Calculations on Au2SbF8 (No. 12) with r2SCAN+rVV10 yield an electrons per atom (filled shells, Au 5d) of 9.3, a band centre from the Fermi level (filled shells, Au 5d) of -2.91 eV, an electrons per atom (filled shells, Sb 5s) of 0.6, a band centre from the Fermi level (filled shells, Sb 5s) of -10.05 eV, an electrons per atom (filled shells, Sb 5p) of 0.8 and a band centre from the Fermi level (filled shells, Sb 5p) of -6.65 eV.
Calculations on gamma′-TiCo3 with r2SCAN yield a wavelength (dip in reflectance) of 390 nm and a reflectance (dip in reflectance) of 55 %.
With r2SCAN+U+rVV10, we obtain for TlCaCo2Cl8 (No. 2) a distance to the next valence band of its spin of 0.12 eV.
With r2SCAN+D3(BJ), we obtain for a S-on-Br substitution in NbOCl2Br (No. 5) (site fraction 1/6) a net spin moment of the cell of 1 μB and a largest spin moment on one atom of 0.649 μB.
Calculations on YZrTe4 (No. 10) with r2SCAN+rVV10 yield a states at Fermi level with spin-orbit coupling of 0.39 per eV per atom.
Calculations on Li3PS4 (P-43m) with LDA yield a volume of 24.7 Å³/atom.
Calculations on a native Se interstitial in 3R-MoSe2 (No. 160) (at the chemical potential limit most favorable to the defect) with r2SCAN+rVV10 with HSE06 band edges yield a formation energy with Fermi level at valence band top (charge +3) of 4.64 eV, a formation energy with Fermi level at valence band top (charge +2) of 4.13 eV, a formation energy with Fermi level at valence band top (charge +1) of 3.75 eV, a formation energy with Fermi level at valence band top (charge 0) of 3.72 eV, a formation energy with Fermi level at valence band top (charge -1) of 5.52 eV and a formation energy with Fermi level at valence band top (charge -2) of 6.72 eV.
With r2SCAN, we obtain for ordered Mg0.5Zn0.5Te (No. 31) a powder d of 14.8 pm/V, a largest d with pump and harmonic polarised alike of 29.8 pm/V and a Miller ratio of 0.105 pm/V.
With r2SCAN+D4, we obtain for wurtzite HgSe a magnetic moment of 0.00 μB/atom.
With r2SCAN+rVV10, we obtain for C18H17NO4 (No. 4) a distance to the next valence band of 0.00 eV.
With r2SCAN+rVV10, we obtain for Al2Si3C4O (No. 36) a theoretical band gap of 2.88 eV.
With r2SCAN and r2SCAN+rVV10, we obtain for orthorhombic Ga2Se3 (Imm2) a largest Pockels coefficient of 6.10 pm/V, a largest n3r of 111 pm/V and a largest n3r over the permittivity along the field of 10.2 pm/V.
With r2SCAN, we obtain for Ba3Co(CN)3 (No. 176) a nearest neighbours (C–N) of 1.24 Å, a nearest neighbours (Co–C) of 1.75 Å and a nearest neighbours (Ba–N) of 2.76 Å.
With r2SCAN+D3(BJ), we obtain for C3H6N10O3 (No. 1) (at 4 GPa) a hole mass (harmonic mean over directions) of 1.761 m_e.
With r2SCAN, we obtain for KGeF2Cl (No. 11) (remark: doubtful) a hole mass (harmonic mean over directions) of 1.372 m_e.
Calculations on SiO2-CaO glass (molar ratio 80:20) with r2SCAN+rVV10 (remark: a learned potential made the glass) yield a Cahill-Pohl minimum thermal conductivity at 300 K of 0.98 W/(m K), a Cahill-Pohl minimum thermal conductivity at high temperature of 1.1 W/(m K), a longitudinal speed of sound of 5.40 km/s and a transverse speed of sound of 3.21 km/s.